Simulation summary

r2SCAN gives trigonal AmGaO6Te (#163) a spontaneous magnetization of 0.60 T.